We ran r²SCAN+rVV10 on NaCmCl4 (P-1) and found that its energy above hull is 23 meV/atom, its cohesive energy is 4.20 eV/atom, its density is 4.51 g/cm³, its net moment is 0.00 μB per formula unit and its formation energy with spin-orbit coupling is -2.431 eV/atom. We ran DFT (r2SCAN) on tetragonal FrHF2 (I4/mcm) and found that its field gradient Vzz (Fr) is -9.39 ×10²¹ V/m², its field gradient's asymmetry (Fr) is 0.00, its field gradient Vzz (H) is 0.77 ×10²¹ V/m², its field gradient's asymmetry (H) is 0.03, its quadrupole coupling size (H) is 0.053 MHz and its highest NQR line (H) is 0.040 MHz. When orthorhombic ZrSnSe4 (zirconium tin selenide) (Imm2) is calculated with r²SCAN+rVV10, the vibrational free energy (50 K) is 25 meV/atom, the vibrational free energy (100 K) is 19 meV/atom, the vibrational free energy (200 K) is -5 meV/atom, the vibrational free energy (298 K) is -41 meV/atom, the vibrational free energy (600 K) is -193 meV/atom and the vibrational free energy (1000 K) is -455 meV/atom. When orthorhombic In5GaP4Sb2 (C222) (uniaxial [010] strain of +1%) is calculated with DFT (PBEsol), the volume is 27 Å³/atom. We ran r²SCAN+rVV10 on Pd5Ag4 (I4/mmm) and found that its density of states within about 0.4 eV of the Fermi level is 0.598 states/eV per atom. When orthorhombic BaCdSiSe4 (Ama2) is calculated with r²SCAN+rVV10, the energy above hull is 0.0 meV/atom, the cohesive energy is 3.93 eV/atom and the density is 4.83 g/cm³. When rhombohedral Nb2InB (niobium indium boride) (R-3m) is calculated with DFT (r2SCAN), the resistivity times mean free path along worst axis is 36.0 ×10⁻¹⁶ Ω m². When trigonal PaNbMoO6 (protactinium niobium molybdenum oxide) (P-31c) is calculated with hybrid DFT (HSE06), the calculated band gap is 1.1 eV. We ran r²SCAN+rVV10 on trigonal BiPoBr (P3m1) and found that its bulk over shear modulus is 1.86, its longitudinal sound speed is 2.37 km/s, its transverse sound speed is 1.32 km/s, its mean sound speed is 1.47 km/s, its Debye temperature is 133 K and its minimum lattice thermal conductivity is 0.26 W/(m K). When the Mössbauer hyperfine parameters of 99Ru in orthorhombic intermetallic Ta2Nb5Ru (Pbam) is calculated with DFT (r2SCAN), the isomer shift against Ru metal (Ru) is 0.00 mm/s, the quadrupole coupling (Ru) is 0.58 mm/s, the field gradient Vzz (Ru) is 7.54 ×10²¹ V/m² and the field gradient's asymmetry (Ru) is 0.07. When cubic intermetallic LiLuPtPb (F-43m) is calculated with DFT (r2SCAN), the mean Bader basin volume (Li) is 3.6 Å³, the mean Bader basin volume (Lu) is 15.7 Å³, the mean Bader basin volume (Pt) is 28.5 Å³ and the mean Bader basin volume (Pb) is 27.7 Å³. We ran MACE-MPA-0 (machine-learned potential) on tetragonal BaAuAlGe2 (barium gold aluminum germanide) (I4mm) (remark: without LO-TO splitting) and found that its top optical phonon is 234 cm-1. We ran r²SCAN+rVV10 on tetragonal La4AsS3 (I4/mmm) and found that its interband ε2 (0.5 eV) is 5.9, its interband ε2 (0.75 eV) is 1.7, its interband ε2 (1 eV) is 1.2, its interband ε2 (1.25 eV) is 1.0, its interband ε2 (1.5 eV) is 0.92 and its interband ε2 (2 eV) is 1.4. When tetragonal La2Co3As4 (lanthanum cobalt arsenide) (P-4m2) is calculated with DFT (r2SCAN), the electrons per atom (filled shells, La 5d) is 2.2, the electrons per atom (filled shells, La 4f) is 0.2, the band centre from the Fermi level (filled shells, La 4f) is -1.82 eV, the electrons per atom (filled shells, Co 3d) is 7.9, the band centre from the Fermi level (filled shells, Co 3d) is -1.89 eV and the electrons per atom (filled shells, As 4s) is 1.6. We ran r²SCAN+SOC on tetragonal intermetallic CaMgIn (P4/nmm) (at a pressure of 4 GPa) and found that its volume is 25 Å³/atom. We ran DFT (r2SCAN) on orthorhombic Ho2SiO4Se (Pbcm) and found that its vibrational free energy (50 K) is 68 meV/atom, its vibrational free energy (100 K) is 66 meV/atom, its vibrational free energy (200 K) is 55 meV/atom, its vibrational free energy (298 K) is 35 meV/atom, its vibrational free energy (600 K) is -59 meV/atom and its vibrational free energy (1000 K) is -238 meV/atom. We ran DFT (PBEsol) on rhombohedral SrHfO3 (strontium hafnium oxide) (R-3c) and found that its lowest optical phonon at the zone centre (negative if imaginary) is -41.44 cm⁻¹, its mean electronic relative permittivity is 4.473, its long-wavelength refractive index (mean over directions) is 2.115 and its birefringence (extraordinary less ordinary index) is -0.031. We ran DFT (r2SCAN) on monoclinic Ca3UN4 (calcium uranium nitride) (P2/c) and found that its electron mass (at 14° from [101]) is 3.9 m_e, its electron mass (at 14° from [10−1]) is 4.3 m_e and its electron mass (along b) is 4.6 m_e. We ran GW (G0W0 from HSE06) on trigonal SnCdSe2 (tin cadmium selenide) (P3m1) (keeping the PbCdSe2 lattice) and found that its calculated smallest direct gap is 1.549 eV. We ran r²SCAN+D4 on rhombohedral PtTe (platinum telluride) (R-3m) and found that its lattice constant a is 3.968 Å and its lattice constant c is 20.269 Å. Experiment gives it a = 3.963, c = 19.983 Å (ZrCl type, monoclinic structure described in idealised rhombohedral symmetry, hexagonal axes). We ran HSE06+SOC on trigonal SrAl2H2 (strontium aluminum hydride) (P-3m1) and found that its undoped Seebeck coefficient (a, 300 K) is -11 μV/K, its undoped Seebeck coefficient (a, 600 K) is -10 μV/K, its undoped Seebeck coefficient (a, 900 K) is -8 μV/K, its undoped Seebeck coefficient (c, 300 K) is -70 μV/K, its undoped Seebeck coefficient (c, 600 K) is -103 μV/K and its undoped Seebeck coefficient (c, 900 K) is -121 μV/K. We ran v2-sregTM on monoclinic HfS2Cl2 (C2/m) and found that its median energy of the optical transitions is 6.765 eV. We ran r²SCAN+U+rVV10 on monoclinic C4H12N2O6V2 (P2_1/c) and found that its electrons per atom (filled shells, N 2p) is 3.6, its band centre from the valence band top (filled shells, N 2p) is -6.53 eV, its electrons per atom (filled shells, H 1s) is 0.6, its band centre from the valence band top (filled shells, H 1s) is -5.22 eV, its electrons per atom (filled shells, V 3d) is 3.0 and its band centre from the valence band top (filled shells, V 3d) is -2.67 eV. We ran r²SCAN+rVV10 on orthorhombic ordered HgSe0.75S0.25 (Pmn2_1) and found that its energy of formation is -0.2 eV/atom.